Zr2WO4(PO4)2 (Pbcn), Cl on O's site, site 8d at 0.15 0.04 0.93 by r2SCAN with HSE06 band edges → free-to-bound emission linewidth at 300 K (hole capture in charge state 0) 0.81 eV